r2SCAN+rVV10 and r2SCAN predicts that cubic Cd₃BeSe₄ (space group P4̄3m) (remark: signs depend on the cell's orientation) has a piezoelectric strain tensor component d14 of 5.7 pC/N.
DFT-r2SCAN gives tetragonal PtSnO₄ (space group I4₁md) (remark: signs depend on the cell's orientation) a piezoelectric strain tensor component d15 of -0.6 pC/N, a piezoelectric strain tensor component d31 of 0.3 pC/N and a piezoelectric strain tensor component d33 of -0.5 pC/N.
DFT-r2SCAN gives rhombohedral lanthanum tungsten nitride (LaWN₃) (space group R3c) (remark: signs depend on the cell's orientation) a piezoelectric strain tensor component d15 of -301 pC/N, a piezoelectric strain tensor component d22 of -82.2 pC/N, a piezoelectric strain tensor component d31 of -1.0 pC/N and a piezoelectric strain tensor component d33 of -15.4 pC/N.
DFT-r2SCAN gives orthorhombic Mg₃HgS₄ (space group Pmn2₁) (remark: signs depend on the cell's orientation) a piezoelectric strain tensor component d15 of 14.0 pC/N, a piezoelectric strain tensor component d24 of 13.6 pC/N, a piezoelectric strain tensor component d31 of 5.0 pC/N, a piezoelectric strain tensor component d32 of 5.1 pC/N and a piezoelectric strain tensor component d33 of -9.9 pC/N.